First-principles data

WMoP2Cl2 (space group P-6m2, #187) / rev-vdW-DF2 / unit cell volume: 104.0 Å³ / number of formula units Z: 1 / volume per atom: 17.33 Å³
Ga2PCl (space group R-3m) / DFT (PBE) / cell volume (hexagonal axes, 12 atoms): 248.4 Å³ / volume per atom: 20.70 Å³
La4SiTe3 (space group P2/c, #13) / r²SCAN+rVV10 / cell volume V: 529.6 Å³ / number of atoms in the cell: 16
Sr3PBi (space group P-6m2, #187) / PET-OMat-S (machine-learned potential) / cell volume V (5 atoms): 216.9 Å³
Mg2SnSiO6 (space group R3, #146) / rigid-ion Morse (force field) / unit-cell volume (hexagonal axes, 30 atoms): 309.5 Å³ / volume per atom: 10.32 Å³
L12 TiZn3 (space group Pm-3m, #221) / r2SCAN meta-GGA / volume of the unit cell: 58.52 Å³ / number of atoms in the cell: 4 / volume per atom: 14.63 Å³
Li17Mg5Pd7Ge7Te4 (space group R3m) / r²SCAN+rVV10 / conventional cell volume (hexagonal axes, 240 atoms): 4003 Å³
KNbO3 (space group Amm2) / DFT (PBEsol) / unit-cell volume (Z = 2): 128.3 Å³